At the r2SCAN level, SrPbB₂O₆ (R3̄, rhombohedral) shows a net magnetization of 0.00 Bohr magnetons per atom.

According to LDA, half-Heusler BiPtY (-4.5% biaxial strain in the (111) plane, other dimensions held) has a lowest ω_opt(Γ) (< 0 if imaginary) of 145.9 cm⁻¹.

According to LDA, SnGe (F-43m) (-1.5% biaxial strain in the (110) plane) has an average DOS within approximately ±0.2 eV of the Fermi level of 0.042 states/eV per atom, an energy difference ΔE with respect to the unstrained lattice of 4.426 meV per atom and an average in-plane stress (tensile positive) of -1.714 GPa.

According to PET-OMat, NiH (Fm3̄m, cubic) has a (∂P/∂T)_V at 300 K (MLIP) of 10.18 MPa/K.

At the r2SCAN level, TiGeSe (P4/nmm, tetragonal) shows an average volume per atom of 17.1 Å³ per atom.

According to PBEsol, SnSi3 (P3m1) (-2% biaxial strain in the (0001) plane) has a Debye temperature (elastic) of 376.5 K.

At the r2SCAN+rVV10 level, Dy2MgO2Cl4 (P-4m2) shows a formation energy of -3.05 eV/atom.

According to r2SCAN, In3P2As (Pmm2) (-2% biaxial strain in the (001) plane) has a calculated band gap of 0.68 eV.

According to SCAN, BaS₃ (P4̄2₁m, tetragonal) has a harmonic mean of the directional hole effective masses of 0.957 m_0.

At the r2SCAN+rVV10 level, Au₃OI (R3m, rhombohedral) shows a ρ of 11.00 g/cm3 and a cohesive energy of 3.06 eV/atom.

At the r2SCAN+rVV10 level, ThTe2Se (Cmcm) shows a width of the hyperbolic energy window of 0.96 eV, a C*_ab of 5, a lightness index L* of 71, an a* (CIE 1976 L*a*b*) of 0.00, a b* of 5 and a minimum principal-axis plasma energy ħω_p,min of 0.45 eV.

In the lab, Al4Ba (I4/mmm) shows a density of 3.54 g/cm³ (X-ray density). According to r2SCAN, Al₄Ba (I4/mmm, tetragonal) has a ρ of 3.45 g/cm3, an energy relative to competing phases of -106 meV per atom, a cohesive energy of 3.56 eV/atom and a DOS at the Fermi level of 0.23 per eV per atom.

At the PET-MAD-S 1.6 (machine-learned potential) level, ZrTiHf₂N₄ (I4̄m2, tetragonal) shows an average volume per atom of 11.3 Å³ per atom.

According to r2SCAN+D4, SiO2 (I-42d) has a net magnetization of 0.00 Bohr magnetons per atom.

At the PET-MAD-S 1.6 (machine-learned potential) level, Sn₄WTi (Fdd2, orthorhombic) shows a lowest ω_opt(Γ) (< 0 if imaginary) of 53.70 cm⁻¹.

According to HSE06, Pb2HfSnO6 (C2/m) has a calculated band gap of 3.45 eV.